Formula	Symmetry	Functional	Remark	Result
tetragonal H4ScNF4	I4/mcm	PBE+D3(BJ)	-	volume of the unit cell (Z = 4) 409.3 Å³
orthorhombic SiSn	Imm2	GFN1-xTB (tight binding)	-	volume of the unit cell 544.7 Å³; number of formula units Z 10
tetragonal ordered Ba0.5Sr0.5Te	P4/mmm	vdW-DF-C09	-	volume of the unit cell 156.8 Å³; number of atoms in the cell 4
Li2Mn3Te4	C2/m	r²SCAN+rVV10	-	volume of the unit cell 974.5 Å³; number of formula units Z 4
tetragonal Au4Al	I4/m	GGA-PBE	-	volume of the unit cell 173.3 Å³; number of formula units Z 2
tetragonal Mg6AlSn	P4/mmm	OFR2	-	volume of the unit cell 167.2 Å³; number of formula units Z 1; volume per atom 20.90 Å³
orthorhombic Y3BiO4Se2	Amm2	GGA-PBEsol	-	volume of the unit cell (20 atoms) 347.3 Å³
cubic double perovskite ScPb2TaO6	-	HSE	-	volume of the unit cell 537.4 Å³; number of formula units Z 4
orthorhombic Mo2PtAg	Pmm2	DFT-LDA	-	volume of the unit cell 59.94 Å³; number of formula units Z 1
rhombohedral BiSb3Te6	R-3m	r²SCAN+D4	-	volume of the unit cell (hexagonal axes, Z = 6) 2023 Å³
TiNiAl2	I4/mmm	r²SCAN	doubtful	volume of the unit cell (Z = 2) 111.5 Å³; volume per atom 13.94 Å³
rhombohedral BaCo2AsPO8	R3	MACE-MPA-0 (machine-learned potential)	-	volume of the unit cell (hexagonal axes, Z = 3) 522.3 Å³
monoclinic ordered FrTlI1.5Br0.5	Pm	rVV10	-	volume of the unit cell (8 atoms) 389.2 Å³
RbCoO2	P63/mmc	AM05	-	volume of the unit cell (8 atoms) 94.33 Å³
orthorhombic Ga5N4Sb	Imm2	GFN1-xTB (tight binding)	doubtful: the cell isn't fully relaxed	volume of the unit cell (20 atoms) 298.0 Å³
Ag2B2STe2Se	C2	PET-MAD-S 1.6 (machine-learned potential)	-	volume of the unit cell (16 atoms) 330.9 Å³